Computed values

1. Rb₂Cu₂TiS₄ (P4₂/mcm), +1% biaxial strain parallel to (001): DFT (PBEsol) electron band mass 0.86 m_e
2. Sr₂U(SeH)Se₄ (Cmc2₁): r²SCAN+rVV10 U 6d orbital occupancy per atom 2.7, U 5f orbital occupancy per atom 2.8, mean energy of the filled uranium 5f states measured from the valence band edge -0.71 eV, H 1s orbital occupancy per atom 0.6, mean energy of the filled hydrogen 1s states measured from the valence band edge -4.49 eV, Se 4p orbital occupancy per atom 4.7